Simulation summary

Compound, Space group, Functional, HSE06 ΔE_ads(F) [eV]
orthorhombic strontium scandate (130) surface, Cmcm, the study of adsorption in HSE06 (starting from r2SCAN's structures), 0.70